DFT results

formula; space group; theory; free-carrier plasma frequency [eV]; RMS Fermi velocity [×10⁵ m/s]; bulk resistivity × electron mean free path [×10⁻¹⁶ Ω m²]; lowest plasma frequency ω_p [eV]; largest principal value of ω_p [eV]; resistivity scaling figure of merit ρλ for the best axis [×10⁻¹⁶ Ω m²]
Mn2Sb3Te; Pm; r2SCAN; 2.61; 4.05; 32.7; 1.86; 3.41; 21.2
AuCu3Sr4; Pmm2; r2SCAN; 3.96; 5.49; 18.9; 2.94; 4.73; 14.2
RhPdZnGa; P4mm; r2SCAN; 5.55; 7.17; 13.2; 4.86; 5.87; 11.3
In3PtSr3; C2/m; r2SCAN; 3.05; 4.40; 25.6; 1.79; 4.49; 12.9
RhIrBi6; P-1; r²SCAN+rVV10; 3.09; 4.53; 25.2; 2.68; 3.63; 19.3
Sr2AuZn3; Fmmm; r2SCAN; 4.97; 6.38; 14.1; 4.19; 5.35; 12.6
Al3YZn2; C2/m; r2SCAN; 4.50; 6.32; 16.9; 3.43; 5.05; 13.9
Ba2IrRh3Sb4; P-4m2; r2SCAN; 3.66; 4.90; 19.1; 2.22; 4.20; 14.1
Al4Ge2PtSc; R-3m; r2SCAN; 3.90; 7.20; 25.3; 2.70; 4.38; 19.3
Li2Pd5Sn; I4/mmm; r2SCAN; 3.79; 5.11; 18.3; 3.58; 4.18; 15.0
Fe2LaPSi; I4mm; r2SCAN; 2.19; 2.82; 32.2; 1.80; 2.81; 21.7
MoRu; Cmmm; r2SCAN; 5.06; 5.54; 11.7; 4.29; 5.81; 8.44